DFT results

Task: estimate the HSE06 result for Hf7CeO16 (P1, No. 1).
Answer: calculated VBM–CBM gap 3.68 eV

Q: What does r2SCAN give for Cu2PtMg8 (C2/m, No. 12)?
A: The DOS at E_F with SOC is 0.33 per eV per atom and the atomization energy per atom with SOC is 2.63 eV atom⁻¹.